According to HSE06+D3(BJ), an atomically thin sheet of Zr2VS4Te2 (Cm, No. 8) (2 layers) (remark: doubtful) has a work function of 5.97 eV.
According to r2SCAN, HfZrO (131) (P21/c, No. 14) (terminated by HfZrO over HfZrO) has a work function of 3.12 eV.
At the r2SCAN level, the (012) surface of Zr4Co3Rh (Pm) (ending in 2 Co over 2 Zr) shows a work function of 3.99 eV.
According to N12-SX, a thin film exposing the (001) face of BaSnCuSe3 (about 9 Å thick (on the ordered crystal's own axes), with Te for the outermost Se) (remark: doubtful) has a work function of 4.76 eV.
According to PBEsol, Ti2BS (10-14) (R-3m, No. 166) has a work function of 4.06 eV.
At the r2SCAN level, the (001) surface of Pt3Ge2 (Pnma) (ending in 2 Ge (out of Pt4Ge4) over Pt, Pt4Ge2 (out of Pt4Ge4) and Pt) shows a work function of 4.77 eV.
At the r2SCAN level, Y3Pt3InSb2 (010) (Imm2, No. 44) shows a work function of 3.72 eV.
According to BLYP, CrRh (110) (P4/mmm, No. 123) (5.5 Å film) has a work function of 4.37 eV.
In experiments on NbSi2 (P6222), the work function is 4.2 eV. According to r2SCAN, the (101) surface of C11b NbSi2 (I4/mmm) has a work function of 4.85 eV.
At the HSE12 level, Mg3RhPt2In3 (10-10) (P-62m, No. 189) (13.3 Å film) shows a work function of 4.08 eV.
At the r2SCAN level, ZrZn3 (110) (Pm-3m, No. 221) shows a work function of 4.03 eV.
According to r2SCAN, the (111) surface of LaNi2In2 (P4/nmm) (no spin) has a work function of 3.76 eV.